Calculated properties

ZnMnF4 (P2/c); r²SCAN+U; unit cell volume 145.1 Å³; number of formula units Z 2
Y3InN4 (Pm-3m); PBEsol; volume of the unit cell 111.7 Å³; number of formula units Z 1
Sc2HfCu (P4/mmm); vdW-DF3-opt2; conventional cell volume 77.72 Å³; number of atoms in the cell 4; volume per atom 19.43 Å³
ZrSnSe4 (P2/m); rev-vdW-DF2; cell volume (6 atoms) 155.6 Å³; volume per atom 25.94 Å³
NaClF2 (P63/mmc); TM; volume of the unit cell 131.4 Å³; number of formula units Z 2
NaC2Se2 (C2/m); AM05; unit cell volume 525.2 Å³; number of atoms in the cell 20; volume per atom 26.26 Å³
TlGeS (P-3m1); vdW-DF3-opt2; unit cell volume (6 atoms) 169.7 Å³
CaMn2O4 (I41/amd); r²SCAN+U; volume of the conventional unit cell 347.2 Å³; number of atoms in the cell 28
Sr2Ag4Ga3Ge (P-4m2); r2SCAN; volume of the conventional unit cell (10 atoms) 219.0 Å³
ordered PtIn0.75Ga0.25 (Fmmm); PET-OMAD-S (machine-learned potential) (remark: doubtful: it relaxed to a cell whose proportions differ from the given one's by over 8%); cell volume 538.5 Å³; number of atoms in the cell 32
RbCrOsO6 (P312); r2SCAN; conventional cell volume (Z = 1) 140.9 Å³
LiCuSb (P63mc); rSCAN; unit cell volume 108.3 Å³; number of formula units Z 2
Sr2MnO3 (Pnma); r2SCAN; volume of the unit cell 364.6 Å³; number of atoms in the cell 24
macedonite (PbTiO3); r²SCANh; cell volume V (5 atoms) 65.90 Å³
MoW2Mn6Pt3 (C2/m); MACE-MPA-0 (machine-learned potential); unit cell volume (24 atoms) 334.4 Å³
La5NO2S4 (C2/m); PBEsol; conventional cell volume (48 atoms) 1022 Å³; volume per atom 21.29 Å³
In5Ga2SbN8 (P3m1); r2SCAN; volume of the unit cell (16 atoms) 239.0 Å³; volume per atom 14.94 Å³
GaSH (P-6m2); PET-OMat-S (machine-learned potential); volume of the conventional unit cell (3 atoms) 37.13 Å³; volume per atom 12.38 Å³
CsRb2CeI8 (P2/m); r²SCAN+rVV10; volume of the unit cell 526.8 Å³; number of atoms in the cell 12
SrZnIn (P63/mmc); r2SCAN; unit cell volume 164.1 Å³; number of formula units Z 2
NiPtO2 (R-3m); r²SCAN+U; unit cell volume (hexagonal axes, 12 atoms) 130.0 Å³; volume per atom 10.83 Å³
rhombohedral Bi (R-3m); vdW-DF3-opt2; unit cell volume (hexagonal axes) 213.7 Å³; number of atoms in the cell 6
Al2S2ClBr (Cm); rVV10; volume of the unit cell (12 atoms) 299.9 Å³
Li2SrAs2 (I4/mmm); r2SCAN; unit cell volume 204.9 Å³; number of atoms in the cell 10
Pb2CdS2Se (C2/m); PBEsol; volume of the conventional unit cell (Z = 4) 591.4 Å³; volume per atom 24.64 Å³
Cu2CaSiS3Se (Cm); r2SCAN; unit-cell volume 325.8 Å³; number of formula units Z 2
V5Au (Cmmm); r²SCAN+SOC; unit cell volume (Z = 2) 165.5 Å³
BaCaZnBi2 (Cmc21); HISS; unit cell volume (20 atoms) 667.0 Å³
FePb (P6/mmm); PBEsol; unit cell volume (6 atoms) 114.9 Å³
NaIn3Sb2Te2 (P-4m2); PBEsol; volume of the unit cell (Z = 1) 291.0 Å³
RuSi2 (Fm-3m); LDA; unit cell volume (12 atoms) 175.8 Å³
Ta2NbC3 (Immm); PET-OMAD-S (machine-learned potential); unit-cell volume (12 atoms) 131.7 Å³